Calculated properties

r2SCAN+rVV10 run on Br2 Cl4 Rb2 Tc1 in I4/mmm finished: electric field gradient V_zz at Rb = 0.56 ×10²¹ V/m², Rb-site field-gradient asymmetry parameter = 0.00, abs(C_Q) for Rb = 1.80 MHz, Rb NQR frequency ν_NQR (highest line) = 0.901 MHz, electric field gradient V_zz at Tc = 2.49 ×10²¹ V/m², Tc-site field-gradient asymmetry parameter = 0.00
r2SCAN+U run on Co1 Cr1 O6 Te1 in P-31c finished: electric field gradient V_zz at Co = 9.11 ×10²¹ V/m², Co-site field-gradient asymmetry parameter = 0.00, abs(C_Q) for Co = 92.5 MHz, Co NQR frequency ν_NQR (highest line) = 19.8 MHz, electric field gradient V_zz at Cr = 7.07 ×10²¹ V/m², Cr-site field-gradient asymmetry parameter = 0.00
r2SCAN+rVV10 run on Hg1 I6 In2 Zn2 in P-1 finished: electric field gradient V_zz at Zn = -4.00 ×10²¹ V/m², Zn-site field-gradient asymmetry parameter = 0.75, abs(C_Q) for Zn = 11.8 MHz, Zn NQR frequency ν_NQR (highest line) = 3.26 MHz, electric field gradient V_zz at In = -5.28 ×10²¹ V/m², In-site field-gradient asymmetry parameter = 0.74
r2SCAN meta-GGA run on Ga5 Rh2 Sc5 in Immm finished: electric field gradient V_zz at Rh = -6.41 ×10²¹ V/m², Rh-site field-gradient asymmetry parameter = 0.22
r2SCAN meta-GGA run on Cu1 Ir1 S2 in C2/m finished: electric field gradient V_zz at Cu = 8.36 ×10²¹ V/m², Cu-site field-gradient asymmetry parameter = 0.50, abs(C_Q) for Cu = 44.5 MHz, Cu NQR frequency ν_NQR (highest line) = 23.1 MHz
r2SCAN+rVV10 run on Gd1 Li1 Pb1 Se3 in C2/m finished: electric field gradient V_zz at Gd = 1.11 ×10²¹ V/m², Gd-site field-gradient asymmetry parameter = 0.31, abs(C_Q) for Gd = 34.1 MHz, Gd NQR frequency ν_NQR (highest line) = 17.3 MHz
r2SCAN+rVV10 run on C₁₁H₁₂Cl₄CuN₂ in C2/c finished: electric field gradient V_zz at N = -2.80 ×10²¹ V/m², N-site field-gradient asymmetry parameter = 0.30, abs(C_Q) for N = 1.38 MHz, N NQR frequency ν_NQR (highest line) = 1.14 MHz, electric field gradient V_zz at Cu = -14.1 ×10²¹ V/m², Cu-site field-gradient asymmetry parameter = 0.00
r2SCAN+rVV10 run on As1 Ca1 Rb1 in P4/nmm finished: electric field gradient V_zz at Rb = -1.71 ×10²¹ V/m², Rb-site field-gradient asymmetry parameter = 0.00, abs(C_Q) for Rb = 5.51 MHz, Rb NQR frequency ν_NQR (highest line) = 2.76 MHz, electric field gradient V_zz at Ca = 2.14 ×10²¹ V/m², Ca-site field-gradient asymmetry parameter = 0.00
r2SCAN+rVV10 run on Cs1 Te3 Y1 Zn1 in Cmcm finished: electric field gradient V_zz at Cs = 3.57 ×10²¹ V/m², Cs-site field-gradient asymmetry parameter = 0.42, abs(C_Q) for Cs = 0.296 MHz, Cs NQR frequency ν_NQR (highest line) = 0.062 MHz, electric field gradient V_zz at Y = 2.89 ×10²¹ V/m², Y-site field-gradient asymmetry parameter = 0.26
r2SCAN meta-GGA run on Ge2 Zr3 in P4/mbm finished: electric field gradient V_zz at Ge = 7.12 ×10²¹ V/m², Ge-site field-gradient asymmetry parameter = 0.37, abs(C_Q) for Ge = 33.7 MHz, Ge NQR frequency ν_NQR (highest line) = 5.56 MHz
r2SCAN meta-GGA run on Cu1 Sc1 Se2 Sn1 Te1 in Cmcm finished: electric field gradient V_zz at Se = 6.82 ×10²¹ V/m², Se-site field-gradient asymmetry parameter = 0.79
r2SCAN meta-GGA run on Al1 Cu1 Sr1 Zn1 in R3m finished: electric field gradient V_zz at Al = 2.62 ×10²¹ V/m², Al-site field-gradient asymmetry parameter = 0.00, abs(C_Q) for Al = 9.29 MHz, Al NQR frequency ν_NQR (highest line) = 2.79 MHz
r2SCAN meta-GGA run on NbNi3 in Pmmn finished: electric field gradient V_zz at Nb = 3.71 ×10²¹ V/m², Nb-site field-gradient asymmetry parameter = 0.17, abs(C_Q) for Nb = 28.7 MHz, Nb NQR frequency ν_NQR (highest line) = 4.78 MHz
r2SCAN+rVV10 run on As2 Bi1 Sn1 in R3m finished: electric field gradient V_zz at Bi = 4.02 ×10²¹ V/m², Bi-site field-gradient asymmetry parameter = 0.00, abs(C_Q) for Bi = 41.1 MHz, Bi NQR frequency ν_NQR (highest line) = 6.84 MHz
r2SCAN meta-GGA run on Bi7 C12 Fe8 La21 in Fm-3m finished: electric field gradient V_zz at Fe = 5.10 ×10²¹ V/m², Fe-site field-gradient asymmetry parameter = 0.30, electric field gradient V_zz at C = -1.25 ×10²¹ V/m², C-site field-gradient asymmetry parameter = 0.20
r2SCAN meta-GGA run on Ge1 P3 Se4 Y8 in R-3m finished: electric field gradient V_zz at Ge = 0.47 ×10²¹ V/m², Ge-site field-gradient asymmetry parameter = 0.00, abs(C_Q) for Ge = 2.22 MHz, Ge NQR frequency ν_NQR (highest line) = 0.370 MHz, electric field gradient V_zz at P = 0.53 ×10²¹ V/m², P-site field-gradient asymmetry parameter = 0.90
r2SCAN+rVV10 run on C28H22CuN8O6 in P-1 finished: electric field gradient V_zz at Cu = -2.98 ×10²¹ V/m², Cu-site field-gradient asymmetry parameter = 0.69, abs(C_Q) for Cu = 15.8 MHz, Cu NQR frequency ν_NQR (highest line) = 8.53 MHz
r2SCAN+rVV10 run on Cl5 Gd1 Ra1 in C2/c finished: electric field gradient V_zz at Ra = 7.36 ×10²¹ V/m², Ra-site field-gradient asymmetry parameter = 0.70, electric field gradient V_zz at Gd = -9.32 ×10²¹ V/m², Gd-site field-gradient asymmetry parameter = 0.98, abs(C_Q) for Gd = 286 MHz, Gd NQR frequency ν_NQR (highest line) = 164 MHz
r2SCAN meta-GGA run on Ba2MgO3 in C2/c finished: electric field gradient V_zz at Mg = 0.82 ×10²¹ V/m², Mg-site field-gradient asymmetry parameter = 0.82, abs(C_Q) for Mg = 3.94 MHz, Mg NQR frequency ν_NQR (highest line) = 1.07 MHz
r2SCAN meta-GGA run on MgTi2Ir3 in P4/mmm finished: electric field gradient V_zz at Mg = -0.20 ×10²¹ V/m², Mg-site field-gradient asymmetry parameter = 0.00, abs(C_Q) for Mg = 0.980 MHz, Mg NQR frequency ν_NQR (highest line) = 0.294 MHz, electric field gradient V_zz at Ti = 0.46 ×10²¹ V/m², Ti-site field-gradient asymmetry parameter = 0.00
r2SCAN meta-GGA run on Ba5 N6 Zr2 in C2/c finished: electric field gradient V_zz at Zr = 13.5 ×10²¹ V/m², Zr-site field-gradient asymmetry parameter = 0.73, abs(C_Q) for Zr = 57.4 MHz, Zr NQR frequency ν_NQR (highest line) = 15.9 MHz
r2SCAN+rVV10 run on In1 Li2 Te4 Tl1 in I-4 finished: electric field gradient V_zz at Te = -40.3 ×10²¹ V/m², Te-site field-gradient asymmetry parameter = 0.66
r2SCAN meta-GGA run on Ag1 Au2 Pt1 Sn6 in P2₁/c finished: electric field gradient V_zz at Ag = 2.99 ×10²¹ V/m², Ag-site field-gradient asymmetry parameter = 0.81
r2SCAN+rVV10 run on Br3 H1 I4 K8 in R-3m finished: electric field gradient V_zz at H = -0.008 ×10²¹ V/m², H-site field-gradient asymmetry parameter = 0.00, abs(C_Q) for H = 0.0005 MHz, H NQR frequency ν_NQR (highest line) = 0.0004 MHz, electric field gradient V_zz at Br = -2.47 ×10²¹ V/m², Br-site field-gradient asymmetry parameter = 0.61
r2SCAN+U+rVV10 run on MnSeO₄·5H₂O in P-1 finished: electric field gradient V_zz at Se = 1.29 ×10²¹ V/m², Se-site field-gradient asymmetry parameter = 0.92
r2SCAN meta-GGA run on Cu2 Hf1 In3 Ni1 Zr2 in Amm2 finished: electric field gradient V_zz at Cu = -3.08 ×10²¹ V/m², Cu-site field-gradient asymmetry parameter = 0.22, abs(C_Q) for Cu = 16.4 MHz, Cu NQR frequency ν_NQR (highest line) = 8.25 MHz
r2SCAN+rVV10 run on Rb2YInCl6 in P21/c finished: electric field gradient V_zz at In = 1.57 ×10²¹ V/m², In-site field-gradient asymmetry parameter = 0.97, abs(C_Q) for In = 29.3 MHz, In NQR frequency ν_NQR (highest line) = 4.48 MHz
r2SCAN meta-GGA run on Ga2 Mn1 Ni1 Pt2 Ti2 in P-4m2 finished: electric field gradient V_zz at Ti = -1.53 ×10²¹ V/m², abs(C_Q) for Ti = 9.15 MHz, Ti NQR frequency ν_NQR (highest line) = 1.96 MHz, electric field gradient V_zz at Mn = 0.96 ×10²¹ V/m²
r2SCAN meta-GGA run on Pd2PtAg2 in R-3m finished: electric field gradient V_zz at Pd = -2.05 ×10²¹ V/m², Pd-site field-gradient asymmetry parameter = 0.00, abs(C_Q) for Pd = 32.7 MHz, Pd NQR frequency ν_NQR (highest line) = 9.81 MHz, electric field gradient V_zz at Ag = -1.24 ×10²¹ V/m², Ag-site field-gradient asymmetry parameter = 0.00
r2SCAN meta-GGA run on Y3Rh9Sn3As2 in P-62m finished: electric field gradient V_zz at Y = 0.84 ×10²¹ V/m², Y-site field-gradient asymmetry parameter = 0.05, electric field gradient V_zz at Sn = 0.17 ×10²¹ V/m², Sn-site field-gradient asymmetry parameter = 0.90, electric field gradient V_zz at As = -2.64 ×10²¹ V/m², As-site field-gradient asymmetry parameter = 0.00
r2SCAN meta-GGA run on Fe5 Si1 in Cmmm finished: electric field gradient V_zz at Si = 1.22 ×10²¹ V/m², Si-site field-gradient asymmetry parameter = 0.02
r2SCAN meta-GGA run on SrLa5In6 in Immm finished: electric field gradient V_zz at Sr = 1.17 ×10²¹ V/m², Sr-site field-gradient asymmetry parameter = 0.71, abs(C_Q) for Sr = 8.64 MHz, Sr NQR frequency ν_NQR (highest line) = 1.38 MHz